First-principles data

the titanium nickel germanide Ti₄Ni₄Ge₇ (I4/mmm) was studied in DFT (r2SCAN), where its formation energy from the elements equals -0.52 eV atom⁻¹. Within DFT (r2SCAN), intermetallic Ti₂TaNb (F4̄3m) is found to have a formation energy from the elements of 0.04 eV atom⁻¹. Sc₄AsTe₂Se (I4/mmm) was studied in SOGGA, where its formation energy from the elements equals -1.30 eV atom⁻¹. the yttrium copper selenide YCu₃Se₃ (R3̄) was studied in DFT (r2SCAN), where its formation energy from the elements equals -0.87 eV atom⁻¹. intermetallic Co₂Ag (I4/mcm) was studied in DFT (PBEsol), where its formation energy from the elements equals 0.81 eV atom⁻¹. intermetallic Pd₁₅PtSn₄ (P4/mmm) was studied in DFT (r2SCAN), where its formation energy from the elements equals -0.40 eV atom⁻¹. Within DFT (r2SCAN), SbAs (antimony arsenide) (R3m) is found to have a formation energy from the elements of 0.00 eV atom⁻¹. Within DFT (r2SCAN), the calcium palladium phosphide Ca₃Pd₇P₄ (C2/m) is found to have a formation energy from the elements of -0.89 eV atom⁻¹.